{"formula": "ScLi2SbSe4", "sg": "P2/m", "xc": "DFT-HSE06", "calculated least direct gap [eV]": 2.00, "calculated band gap with spin-orbit coupling [eV]": 1.64, "calculated least direct gap with spin-orbit coupling [eV]": 1.91}